Simulation summary

With EAM (force field), we obtain for Al₂Cu (space group C2/m) a unit cell volume (12 atoms) of 162.5 Å³. Calculations on SrCo₄Ga₈ (space group I4/mmm) with r²SCAN yield a unit cell volume of 388.7 Å³ and a number of atoms in the cell of 26. With r²SCAN, we obtain for PbMgZn₂Se₂Te₂ (space group Cm) a unit cell volume (16 atoms) of 439.9 Å³. Calculations on TbFe₂Al (space group P3̄m1) with r²SCAN yield a unit cell volume (Z = 6) of 404.4 Å³. Calculations on T′-neodymium cuprate with rev-vdW-DF2 yield a unit cell volume of 191.4 Å³ and a number of formula units Z of 2. Calculations on IrCu8 (space group I4/mmm) with PET-OMAD-S (machine-learned potential) yield a unit cell volume (18 atoms) of 210.3 Å³. With PBEsol, we obtain for Ta₃VC₄ (space group Pm3̄m) a unit cell volume of 84.00 Å³ and a number of atoms in the cell of 8. Calculations on BaRuNiAs₂ (space group I4̄m2) with r²SCAN+rVV10 yield a unit cell volume (Z = 2) of 202.6 Å³ and a volume per atom of 20.26 Å³. With HSEsol, we obtain for Tl₅NdS₄ (space group C2/m) a unit cell volume (Z = 2) of 582.4 Å³. With r²SCAN, we obtain for HfSnO₄ (space group I4₁/amd) a unit cell volume (Z = 4) of 311.6 Å³ and a volume per atom of 12.99 Å³. With optB88-vdW, we obtain for W2SSe3 (space group P3m1) a unit cell volume of 124.1 Å³ and a number of formula units Z of 1. Calculations on Al2SeSTe (space group Cc) with HSE06 yield a unit cell volume of 546.9 Å³ and a number of formula units Z of 4.